{"compound": "orthorhombic Ce2Ir3Si5", "space_group": "Ibam, #72", "method": "DFT-r2SCAN", "mass per unit volume [g cm⁻³]": 9.73, "energy above the convex hull of competing phases [meV atom⁻¹]": -32, "cohesive energy per atom [eV/atom]": 6.30, "electronic density of states at the Fermi level N(EF) [per eV per atom]": 0.57}
{"compound": "Heusler LiNi2Ge", "method": "DFT-PBEsol", "mass per unit volume [g cm⁻³]": 7.461, "average nearest-neighbor distance [Å]": 2.424, "unit cell dimension a [Å]": 5.597, "average Ge-site bond length (8 nearest neighbors) [Å]": 2.424}
{"compound": "RaB2C2", "space_group": "P4/mbm", "method": "DFT-r2SCAN", "mass per unit volume [g cm⁻³]": 6.44, "cohesive energy per atom [eV/atom]": 6.00, "electronic density of states at the Fermi level N(EF) [per eV per atom]": 0.019}
{"compound": "orthorhombic Mn4Cu2CdP4", "space_group": "Pmm2, #25", "method": "DFT-r2SCAN", "mass per unit volume [g cm⁻³]": 5.07, "energy above the convex hull of competing phases [meV atom⁻¹]": 65, "cohesive energy per atom [eV/atom]": 3.55, "electronic density of states at the Fermi level N(EF) [per eV per atom]": 0.03}
{"compound": "trigonal ordered IrSeBr0.5Cl0.5", "space_group": "P3m1, #156", "method": "r2SCAN+rVV10", "mass per unit volume [g cm⁻³]": 8.49, "cohesive energy per atom [eV/atom]": 4.33}
{"compound": "FeOCl", "space_group": "Imm2", "method": "r2SCAN+U", "mass per unit volume [g cm⁻³]": 3.06, "energy above the convex hull of competing phases [meV atom⁻¹]": 131, "experimental value": "FeOCl (Pmmn): density 3.606 g/cm³ (single crystal, X-ray density)"}
{"compound": "LiZnGa", "space_group": "P-3m1", "method": "DFT-r2SCAN", "mass per unit volume [g cm⁻³]": 5.01, "cohesive energy per atom [eV/atom]": 2.17, "electronic density of states at the Fermi level N(EF) [per eV per atom]": 0.232}
{"compound": "monoclinic Ni2Si7P7", "space_group": "C2, #5", "method": "DFT-PBE", "mass per unit volume [g cm⁻³]": 3.06, "cohesive energy per atom [eV/atom]": 4.34, "electronic density of states at the Fermi level N(EF) [per eV per atom]": 0.30}
{"compound": "tetragonal TlLaSe4", "space_group": "P4/nbm, #125", "method": "DFT-r2SCAN", "mass per unit volume [g cm⁻³]": 6.28, "cohesive energy per atom [eV/atom]": 3.81}
{"compound": "orthorhombic NaPdTl", "space_group": "Fmmm, #69", "method": "DFT-r2SCAN", "mass per unit volume [g cm⁻³]": 8.50, "energy above the convex hull of competing phases [meV atom⁻¹]": -61, "electronic density of states at the Fermi level N(EF) [per eV per atom]": 0.26}
{"compound": "monoclinic S4I", "space_group": "C2/c, #15", "method": "r2SCAN+D4", "mass per unit volume [g cm⁻³]": 2.72, "energy above the convex hull of competing phases [meV atom⁻¹]": 18}
{"compound": "ScW2Re3B4", "space_group": "Pmmm", "method": "DFT-r2SCAN", "mass per unit volume [g cm⁻³]": 14.74, "cohesive energy per atom [eV/atom]": 7.10, "electronic density of states at the Fermi level N(EF) [per eV per atom]": 0.53}